Computed values

crystal, symmetry, functional, vib. free energy (50 K) [meV per atom], vib. free energy (100 K) [meV per atom], vib. free energy (200 K) [meV per atom], vib. free energy (298 K) [meV per atom], vib. free energy (600 K) [meV per atom], vib. free energy (1000 K) [meV per atom]
dinickel phosphide, P-62m, r²SCAN, 41, 38, 23, -1, -117, -330
silver aluminium telluride, Pmn21, r2SCAN+rVV10, 24, 16, -12, -51, -215, -492
Rb2Hg(SeO3)2, R-3m, r²SCAN, 50, 45, 26, -2, -127, -348
Zn2SiSe4, I-42m, r²SCAN, 33, 29, 9, -22, -158, -397
NaNbO2F2, P21/c, r²SCAN, 58, 56, 45, 25, -73, -259
barium silver hafnium selenide Ba2Ag2HfSe5, C2/m, r2SCAN+rVV10, 19, 11, -17, -58, -227, -511
Sr2SnSbAs, P21/m, r2SCAN+rVV10, 19, 12, -16, -56, -223, -504
AlSnO3, P-31m, r²SCAN, 78, 76, 69, 56, -19, -172
Ti6CN, P-31c, r²SCAN, 57, 55, 45, 27, -67, -248
chalcopyrite ZGP, I-42d, r²SCAN, 45, 43, 30, 7, -103, -306
copper mercury gallium selenide CuHg2GaSe4, I-42m, r2SCAN+rVV10, 22, 14, -14, -54, -219, -497
strontium palladium oxide Sr3Pd2O6, C2/c, r²SCAN, 56, 54, 43, 23, -75, -261
IrAsS4, C2/m, r2SCAN+rVV10, 47, 45, 33, 13, -91, -287
Sr2Bi2O2Te3, C2/m, r2SCAN+rVV10, 27, 20, -6, -43, -198, -464
C6H8MnO4S2, P21212, r2SCAN+rVV10, 186, 185, 179, 168, 115, 4
barium lanthanum silver sulfide BaLaAgS3, Pnma, r2SCAN+rVV10, 28, 23, 1, -32, -177, -428
barium strontium magnesium arsenide BaSrMgAs2, Cmc21, r2SCAN+rVV10, 25, 19, -4, -39, -190, -449
barium rhodium oxide Ba2RhO4, I41/acd, r²SCAN, 46, 44, 29, 6, -105, -311
cesium nickel trichloride, P63/mmc, r2SCAN+U+rVV10, 27, 21, -2, -36, -183, -439
KGa3, I-4m2, r²SCAN, 23, 18, -7, -43, -198, -463
strontium calcium tungsten nitride SrCa2WN4, Pbca, r²SCAN, 61, 59, 47, 27, -71, -258
scandium cobalt silicide Sc3Co2Si3, Cmcm, r²SCAN, 46, 44, 33, 12, -92, -287
copper(II) molybdate, P-1, r²SCAN, 71, 70, 60, 44, -42, -210
ilmenite-type nickel titanium oxide, -, r2SCAN+U, 70, 70, 63, 50, -27, -184
indium chromium fluoride In3CrF6, R-3, r2SCAN+U, 37, 31, 9, -22, -160, -402
lutetium tantalum oxide LuTa3O9, Pnma, r²SCAN, 70, 69, 60, 43, -41, -208
Mn5SiB2, I4/mcm, r²SCAN, 62, 61, 54, 38, -46, -214
magnesium scandium chromium sulfide MgScCrS4, Imma, r²SCAN, 45, 43, 31, 10, -96, -294
Cu2CdSiTe2S2, C2, r²SCAN, 32, 27, 5, -27, -167, -412
ordered In0.75Al0.25N, Cm, r²SCAN, 70, 68, 58, 42, -44, -212
MnMoF6, P-1, r2SCAN+U, 50, 48, 34, 11, -97, -298
nickel hydrogencyanamide, Pnnm, r²SCAN, 158, 157, 151, 139, 77, -49